Calculated properties

intermetallic Re3Rh (P6_3/mmc, hexagonal) by r²SCAN => total magnetic moment 0.00 μB/formula unit
KAu2SbP2 (C2/c, monoclinic) by r2SCAN+rVV10 => total spin moment 0.00 μB/formula unit
GdAgW2O8 (gadolinium silver tungsten oxide) (C2/m, monoclinic) by PBE+U => net magnetic moment 7.00 μB/formula unit
15R-ZnS (R3m, rhombohedral) by HSE06 => total magnetic moment 0.00 μB per formula unit
intermetallic Ti4Ga (I4/m, tetragonal) by PBE => magnetic moment per formula unit 0.00 μB
ThNi8BeSi4 (I4/mcm) by PBEsol => net moment 0.00 μB per formula unit
HfNF (Pmmn, orthorhombic) by r2SCAN+rVV10 => net magnetic moment 0.00 μB per formula unit
MnNiSn (P63/mmc) by r2SCAN+rVV10 (remark: another spin order may be lower) => magnetic moment per formula unit 3.89 μB